| compound | symmetry | theory | remark | total magnetic moment [μB/formula unit] |
|---|---|---|---|---|
| Ni15La4Br | No. 166 | r2SCAN meta-GGA | the magnetic order is undecided | 0.00 |
| Mo4SiP3 | No. 187 | r2SCAN meta-GGA | - | 0.00 |
| Ni(OH)2 (nickel dihydroxide) | No. 8 | r2SCAN meta-GGA | - | 0.00 |
| Mn2Hf3Mg | No. 123 | r2SCAN meta-GGA | - | 0.00 |